DFT results

When Fr2CrI6 (Fm-3m) is calculated with DFT-HSE06, the calculated E_gap is 0.00 eV.
When Zn3Mg3Se5Te (C2/m) is calculated with DFT (LDA), the calculated E_gap is 0.00 eV.
We ran DFT-r2SCAN on VPd12Ga3 (P4/mmm) and found that its calculated E_gap is 0.00 eV.
When TaNb2Mo3 (Amm2) is calculated with DFT-HSE06, the calculated E_gap is 0.00 eV.
When KSrScSi2O7 (P21/c) is calculated with DFT-HSE06, the calculated E_gap is 6.75 eV.
We ran DFT-HSE06 on RaCd2P2 (P-3m1) and found that its calculated E_gap is 1.24 eV.
When Mn2VS4 (P-1) is calculated with DFT-HSE06, the calculated E_gap is 0.00 eV.
We ran DFT-HSE06 on Cs2NiRh2Se4 (Fmmm) and found that its calculated E_gap is 1.50 eV.